Within PBEsol, tetragonal CoNiTi4 (P4/mmm, #123) is found to have a conventional cell volume of 83.33 Å³ and a number of atoms in the cell of 6. half-Heusler HfPdSn (F-43m) was studied in LDA, where its conventional cell volume (Z = 4) equals 241.0 Å³. Within r2SCAN, tetragonal BHfO5Rh (P-42_1m, #113) is found to have a conventional cell volume of 191.8 Å³ and a number of formula units Z of 2. Within r2SCAN, tetragonal Ag2Au5Mg (I4/mmm, #139) is found to have a conventional cell volume (16 atoms) of 276.8 Å³. Within r2SCAN, spinel Co3Se4 is found to have a conventional cell volume of 995.1 Å³, a number of formula units Z of 8 and a volume per atom of 17.77 Å³. Within r²SCANh, hexagonal TeZn (P6_422, #181) is found to have a conventional cell volume of 154.7 Å³, a number of formula units Z of 3 and a volume per atom of 25.79 Å³. Hf8O13 (R-3) was studied in PBE, where its conventional cell volume (hexagonal axes) equals 891.3 Å³ and its number of formula units Z equals 3. Within BEEF-vdW, Hf2Al (Amm2) is found to have a conventional cell volume (12 atoms) of 245.2 Å³ and a volume per atom of 20.43 Å³. Within PET-OMAD-S (machine-learned potential), orthorhombic Bi2GaIn8 (Immm, #71) is found to have a conventional cell volume (22 atoms) of 589.2 Å³ and a volume per atom of 26.78 Å³. Within r2SCAN, YMgSn (P-62m) is found to have a conventional cell volume of 229.2 Å³ and a number of formula units Z of 3. tetragonal GeSb2Ti5 (I4/mcm, #140) was studied in r2SCAN, where its conventional cell volume (32 atoms) equals 561.3 Å³. trigonal CsMoO6Te (P312, #149) was studied in r2SCAN, where its conventional cell volume (9 atoms) equals 163.5 Å³. Within PET-OMat-S (machine-learned potential), HfMoSn (I4mm) is found to have a conventional cell volume of 116.6 Å³, a number of atoms in the cell of 6 and a volume per atom of 19.43 Å³. Within PET-OMAD-S (machine-learned potential), monoclinic AgAl3Cu2O6 (C2/m, #12) is found to have a conventional cell volume of 246.3 Å³ and a number of formula units Z of 2. Within PET-OMAD-S (machine-learned potential), trigonal NiPtRu2 (P3m1, #156) is found to have a conventional cell volume of 52.58 Å³, a number of formula units Z of 1 and a volume per atom of 13.14 Å³. tetragonal Se4VY (I4_1/a, #88) was studied in HSE06, where its conventional cell volume equals 598.3 Å³ and its number of formula units Z equals 4.